Simulation summary

monoclinic double perovskite Sr2LuTaO6
functional: r2SCAN shifted to the HSE06 gap
optical absorption edge at 1 μm⁻¹ (direct transitions only): 5.60 eV
calculated E_onset − E_g: 0.11 eV
optical absorption edge at 10 μm⁻¹ (direct transitions only): 5.79 eV
direct absorption coefficient at 589 nm: 0.00 per μm
ideal solar conversion efficiency of a 0.5 micron thick PV cell without phonon-assisted absorption: 0.0 %

tetragonal Cs3PdH5 [P4/mbm]
functional: r2SCAN shifted to the HSE06 gap
optical absorption edge at 1 μm⁻¹ (direct transitions only): 4.06 eV
calculated E_onset − E_g: 0.89 eV
optical absorption edge at 10 μm⁻¹ (direct transitions only): 4.22 eV
direct absorption coefficient at 589 nm: 0.00 per μm
ideal solar conversion efficiency of a 0.5 micron thick PV cell without phonon-assisted absorption: 0.5 %

monoclinic ZnSnP4O12 [C2/c]
functional: r2SCAN shifted to the HSE06 gap
optical absorption edge at 1 μm⁻¹ (direct transitions only): 5.36 eV
calculated E_onset − E_g: 0.10 eV
optical absorption edge at 10 μm⁻¹ (direct transitions only): 5.41 eV
direct absorption coefficient at 589 nm: 0.00 per μm
ideal solar conversion efficiency of a 0.5 micron thick PV cell without phonon-assisted absorption: 0.0 %

orthorhombic Ca3BCNBr2 [Pnma]
functional: r2SCAN shifted to the HSE06 gap
optical absorption edge at 1 μm⁻¹ (direct transitions only): 3.27 eV
calculated E_onset − E_g: 0.12 eV
optical absorption edge at 10 μm⁻¹ (direct transitions only): 3.93 eV
direct absorption coefficient at 589 nm: 0.00 per μm
ideal solar conversion efficiency of a 0.5 micron thick PV cell without phonon-assisted absorption: 2.5 %

monoclinic Dy(IO3)3 (dysprosium iodate) [P21/c]
functional: r2SCAN shifted to the HSE06 gap
remark: 4f levels left out
optical absorption edge at 1 μm⁻¹ (direct transitions only): 4.98 eV
calculated E_onset − E_g: 0.07 eV
optical absorption edge at 10 μm⁻¹ (direct transitions only): 5.22 eV
direct absorption coefficient at 589 nm: 0.00 per μm
ideal solar conversion efficiency of a 0.5 micron thick PV cell without phonon-assisted absorption: 0.0 %

triclinic C20H26N4NiO8 [P-1]
functional: r2SCAN+rVV10 shifted to the HSE06 gap
optical absorption edge at 1 μm⁻¹ (direct transitions only): 4.02 eV
calculated E_onset − E_g: 0.54 eV
optical absorption edge at 10 μm⁻¹ (direct transitions only): 4.10 eV
direct absorption coefficient at 589 nm: 0.00 per μm
ideal solar conversion efficiency of a 0.5 micron thick PV cell without phonon-assisted absorption: 0.1 %

C2H4N8O2Zn [C2/c]
functional: r2SCAN+rVV10 shifted to the HSE06 gap
optical absorption edge at 1 μm⁻¹ (direct transitions only): 5.78 eV
calculated E_onset − E_g: 0.14 eV
optical absorption edge at 10 μm⁻¹ (direct transitions only): 5.81 eV
direct absorption coefficient at 589 nm: 0.00 per μm
ideal solar conversion efficiency of a 0.5 micron thick PV cell without phonon-assisted absorption: 0.0 %

hexagonal Nd3WO6(BO3) [P63]
functional: r2SCAN shifted to the HSE06 gap
remark: 4f levels left out
optical absorption edge at 1 μm⁻¹ (direct transitions only): 5.07 eV
calculated E_onset − E_g: 0.18 eV
optical absorption edge at 10 μm⁻¹ (direct transitions only): 5.41 eV
direct absorption coefficient at 589 nm: 0.00 per μm
ideal solar conversion efficiency of a 0.5 micron thick PV cell without phonon-assisted absorption: 0.0 %

thiogallate-type cadmium aluminum selenide
functional: r2SCAN+rVV10 shifted to the HSE06 gap
optical absorption edge at 1 μm⁻¹ (direct transitions only): 3.17 eV
calculated E_onset − E_g: 0.04 eV
optical absorption edge at 10 μm⁻¹ (direct transitions only): 4.06 eV
direct absorption coefficient at 589 nm: 0.00 per μm
ideal solar conversion efficiency of a 0.5 micron thick PV cell without phonon-assisted absorption: 2.9 %

rhombohedral Ba3YIrO6 [R-3c]
functional: r2SCAN shifted to the HSE06 gap
optical absorption edge at 1 μm⁻¹ (direct transitions only): 3.43 eV
calculated E_onset − E_g: 0.00 eV
optical absorption edge at 10 μm⁻¹ (direct transitions only): 3.57 eV
direct absorption coefficient at 589 nm: 0.00 per μm
ideal solar conversion efficiency of a 0.5 micron thick PV cell without phonon-assisted absorption: 1.6 %

monoclinic Y2O2(CO3) (yttrium oxycarbonate) [C2/c]
functional: r2SCAN shifted to the HSE06 gap
optical absorption edge at 1 μm⁻¹ (direct transitions only): 6.57 eV
calculated E_onset − E_g: 0.40 eV
optical absorption edge at 10 μm⁻¹ (direct transitions only): 7.24 eV
direct absorption coefficient at 589 nm: 0.00 per μm
ideal solar conversion efficiency of a 0.5 micron thick PV cell without phonon-assisted absorption: 0.0 %

monoclinic FrHo5S8 [C2/m]
functional: r2SCAN+rVV10 shifted to the HSE06 gap
remark: 4f levels left out
optical absorption edge at 1 μm⁻¹ (direct transitions only): 3.47 eV
calculated E_onset − E_g: 0.48 eV
optical absorption edge at 10 μm⁻¹ (direct transitions only): 3.83 eV
direct absorption coefficient at 589 nm: 0.00 per μm
ideal solar conversion efficiency of a 0.5 micron thick PV cell without phonon-assisted absorption: 1.8 %

KLi6RuO6 [R-3m]
functional: r2SCAN shifted to the HSE06 gap
optical absorption edge at 1 μm⁻¹ (direct transitions only): 3.30 eV
calculated E_onset − E_g: 0.04 eV
optical absorption edge at 10 μm⁻¹ (direct transitions only): 3.33 eV
direct absorption coefficient at 589 nm: 0.00 per μm
ideal solar conversion efficiency of a 0.5 micron thick PV cell without phonon-assisted absorption: 1.3 %

Mg2AlTaN4 [Pmn21]
functional: r2SCAN shifted to the HSE06 gap
optical absorption edge at 1 μm⁻¹ (direct transitions only): 5.14 eV
calculated E_onset − E_g: 0.47 eV
optical absorption edge at 10 μm⁻¹ (direct transitions only): 5.61 eV
direct absorption coefficient at 589 nm: 0.00 per μm
ideal solar conversion efficiency of a 0.5 micron thick PV cell without phonon-assisted absorption: 0.0 %

NaBiGe2Cl8 [P-1]
functional: r2SCAN+rVV10 shifted to the HSE06 gap
optical absorption edge at 1 μm⁻¹ (direct transitions only): 3.70 eV
calculated E_onset − E_g: 0.30 eV
optical absorption edge at 10 μm⁻¹ (direct transitions only): 3.75 eV
direct absorption coefficient at 589 nm: 0.00 per μm
ideal solar conversion efficiency of a 0.5 micron thick PV cell without phonon-assisted absorption: 0.5 %

celestine (strontium sulfate) [Pnma]
functional: r2SCAN shifted to the HSE06 gap
optical absorption edge at 1 μm⁻¹ (direct transitions only): 8.87 eV
calculated E_onset − E_g: 0.78 eV
optical absorption edge at 10 μm⁻¹ (direct transitions only): 9.29 eV
direct absorption coefficient at 589 nm: 0.00 per μm
ideal solar conversion efficiency of a 0.5 micron thick PV cell without phonon-assisted absorption: 0.0 %